Computed values

We ran r²SCAN+rVV10 on HgCd$_2$BeTe$_4$ (I$\bar{4}$2m, #121) and found that its cell volume (Z = 2) is 496.3 Å³ and its volume per atom is 31.02 Å³.
We ran PBE on MnFeAlB$_2$ (Amm2, #38) and found that its conventional cell volume (Z = 2) is 91.90 Å³.
We ran PBE on In$_2$Ga$_3$As$_3$Sb$_2$ (Cm, #8) and found that its unit cell volume is 570.7 Å³ and its number of formula units Z is 2.
When InBNP (P3m1, #156) is calculated with PBEsol, the unit cell volume is 54.84 Å³, the number of formula units Z is 1 and the volume per atom is 13.71 Å³.
When CuBe$_{22}$BSe$_{24}$ (P$\bar{4}$2m, #111) is calculated with HSE06, the unit-cell volume (48 atoms) is 818.4 Å³.
We ran r2SCAN on Na$_2$Ag$_2$TeSe (P4mm, #99) and found that its volume of the unit cell is 142.1 Å³ and its number of atoms in the cell is 6.
We ran HSE06 on Sn3Pb2Si3 (P3m1) and found that its conventional cell volume (8 atoms) is 242.1 Å³ and its volume per atom is 30.27 Å³.
We ran rVV10 on SiSSe (Cmmm) and found that its unit cell volume is 299.1 Å³, its number of atoms in the cell is 12 and its volume per atom is 24.93 Å³.